Calculated properties

r2SCAN predicts that the VMn₂NiP₂ (010) surface (Pmc2₁, #26) (outermost layer Mn, subsurface P) has a WF of 4.33 eV.
r2SCAN predicts that the La₂Tm₃Ru₂ (100) surface (C2/c, #15) (a different cut) has a WF of 2.76 eV.
r2SCAN gives the (100) surface of Ti5Te4 (I4/m) (ending in Te over Ti) a WF of 4.04 eV.
r2SCAN gives the TiW₂Re (103) surface (Immm, #71) a WF of 3.86 eV.
r2SCAN gives the beta-thorium disilicide (101̄1) surface a WF of 3.78 eV.
r2SCAN predicts that the CePd₂As₂ (101) surface (I4/mmm, #139) (outermost layer Pd, subsurface As) has a WF of 4.73 eV.
r2SCAN gives the C15 LaNi₂ (111) surface (outermost layer half a layer of La, subsurface 3 Ni) a WF of 2.26 eV.
r2SCAN predicts that the Ca₂Pd₂Ge (010) surface (Fdd2, #43) (outermost layer Ca, subsurface 2 Pd) has a WF of 2.59 eV.